DFT results

We ran LDA on a neutral missing Se atom (VSe) (site 2 of 3) in PdNb2Se6 [C2/m] (27-site supercell) and found that its density of states N(E) averaged over approximately E_F ± 0.4 eV is 0.297 states/eV per atom.
When Bi2PTeI [R3m] is calculated with rev-vdW-DF2, the V/N is 32.4 A^3/atom.
We ran SevenNet-l3i5 (machine-learned potential) on TaCoNiSi3 [R3m] (remark: doubtful: it relaxed to a cell whose proportions differ from the given one's by over 8%) and found that its bulk elastic modulus is 170 GPa.
We ran HSE06+SOC on electrons in monoclinic Cu2SiS3 [Cc] and found that its absolute Seebeck coefficient S(T = 600 K) at doping level N = 1e+18 cm⁻³ is -657 μV K⁻¹, its absolute Seebeck coefficient S(T = 600 K) at doping level N = 1e+19 cm⁻³ is -459 μV K⁻¹, its absolute Seebeck coefficient S(T = 600 K) at doping level N = 1e+20 cm⁻³ is -266 μV K⁻¹ and its absolute Seebeck coefficient S(T = 600 K) at doping level N = 1e+21 cm⁻³ is -93 μV K⁻¹.
When Cu3Si [P63/mmc] is calculated with PBEsol, the density ρ is 7.86 g/cm3, the energy above the convex hull of competing phases is 11 meV atom⁻¹ and the DOS at E_F is 0.26 per eV per atom.
When Rh2FeAl [Fm-3m] is calculated with r2SCAN, the density of states at the Fermi level is 0.95 per eV per atom.
When MoCrRh2 [I4/mmm] is calculated with r2SCAN, the average QTAIM atomic volume of Mo is 13.7 Å³, the average QTAIM atomic volume of Cr is 10.2 Å³ and the average QTAIM atomic volume of Rh is 15.9 Å³.
We ran r2SCAN on double perovskite La2MgGeO6 and found that its aa component of the lattice thermal conductivity tensor at room temperature (BTE with r2SCAN force constants) is 2.63 W/m·K, its BTE-calculated b-direction phonon thermal conductivity κ_ph at room temperature in r2SCAN is 2.63 W/m·K, its lattice contribution to the c-axis thermal conductivity at room temperature from Boltzmann transport theory at the r2SCAN level is 3.69 W/m·K, its MFP below which phonons contribute 50% of κ_lat at room temperature (r²SCAN, BTE) is 5.7 nm, its r2SCAN-BTE orientationally averaged lattice thermal conductivity at room temperature in the isotopically pure limit is 3.01 W/m·K and its fractional four-phonon contribution to the inverse lifetime of heat-carrying phonons at room temperature from Boltzmann transport theory at the r2SCAN level is 15.5 %.